compound & symmetry & method & result \\
\hline
Ba2P2S6 & P-1 & r²SCAN+rVV10 & volume of the unit cell (Z = 1) 250.7 Å³; volume per atom 25.07 Å³ \\
SnLiRbCl$_6$ & P312 & AM05 & unit cell volume 281.6 Å³; number of atoms in the cell 9; volume per atom 31.29 Å³ \\
Sm$_2$Te$_3$ & Pnma & LDA & unit cell volume 595.2 Å³; number of atoms in the cell 20 \\
Hg$_5$Se$_2$Te$_3$ & Imm2 & r2SCAN & cell volume V 661.8 Å³; number of formula units Z 2 \\